Calculated properties

KAs4O6Br (space group #191); r2SCAN+rVV10; ρ_calc 4.06 g/cm³; E_hull (compound itself excluded from the hull) -29 meV atom⁻¹; crystal binding energy relative to isolated atoms 4.09 eV/atom
Sr2ScOsO6 (space group I4/m); r2SCAN; ρ_calc 6.59 g/cm³; E_hull (compound itself excluded from the hull) -100 meV atom⁻¹; crystal binding energy relative to isolated atoms 6.07 eV/atom
Cd2HoSi2 (space group #139); r2SCAN; ρ_calc 7.25 g/cm³; E_hull (compound itself excluded from the hull) 214 meV atom⁻¹; N(EF) 0.27 per eV per atom
filled skutterudite Os4LaP12; PBE; ρ_calc 7.83 g/cm³; E_hull (compound itself excluded from the hull) -24 meV atom⁻¹; crystal binding energy relative to isolated atoms 5.33 eV/atom; N(EF) 0.32 per eV per atom
LiBCl4 (space group #82); r2SCAN+rVV10; ρ_calc 2.00 g/cm³; E_hull (compound itself excluded from the hull) 31 meV atom⁻¹; crystal binding energy relative to isolated atoms 3.65 eV/atom
IrLa2Ge2 (space group #12); r2SCAN; ρ_calc 8.53 g/cm³; crystal binding energy relative to isolated atoms 5.44 eV/atom; N(EF) 0.614 per eV per atom
CaGaO4B (space group #37); r2SCAN; ρ_calc 3.26 g/cm³; E_hull (compound itself excluded from the hull) 10 meV atom⁻¹; crystal binding energy relative to isolated atoms 5.92 eV/atom
TlCaBa (space group #107); PBEsol; ρ_calc 5.62 g/cm³; N(EF) 0.83 per eV per atom
Y3LuCaSi3O13 (space group #173); r2SCAN; ρ_calc 5.04 g/cm³; E_hull (compound itself excluded from the hull) 3 meV atom⁻¹; crystal binding energy relative to isolated atoms 6.89 eV/atom
CsInSn2Te6 (space group P1); r2SCAN; ρ_calc 5.03 g/cm³; E_hull (compound itself excluded from the hull) -15 meV atom⁻¹; crystal binding energy relative to isolated atoms 2.82 eV/atom
MnKSb2 (space group #129); r2SCAN; ρ_calc 4.51 g/cm³; E_hull (compound itself excluded from the hull) 52 meV atom⁻¹; crystal binding energy relative to isolated atoms 2.66 eV/atom; N(EF) 0.38 per eV per atom
Li5GeAs3 (space group #44); r2SCAN; ρ_calc 3.37 g/cm³; E_hull (compound itself excluded from the hull) -19 meV atom⁻¹; crystal binding energy relative to isolated atoms 2.91 eV/atom; vs experiment: Li5GeAs3 (Fm-3m): density 3.27 g/cm³ (x-ray density)
B1 yttrium monoantimonide, no spin; PBE; ρ_calc 5.86 g/cm³; crystal binding energy relative to isolated atoms 4.62 eV/atom; N(EF) 0.14 per eV per atom; vs experiment: YSb (Fm-3m): cohesive energy 911 kJ/mol (heats of formation); YSb (cubic, Fm-3m): density 5.97 g/cm³
SnInSBr (space group #31); optB86b-vdW; ρ_calc 5.15 g/cm³; E_hull (compound itself excluded from the hull) 20 meV atom⁻¹
LiBiS2 (space group R-3m); r2SCAN+rVV10; ρ_calc 5.49 g/cm³; E_hull (compound itself excluded from the hull) -9 meV atom⁻¹; crystal binding energy relative to isolated atoms 3.45 eV/atom
AsSBr (space group #40); optB86b-vdW; ρ_calc 3.46 g/cm³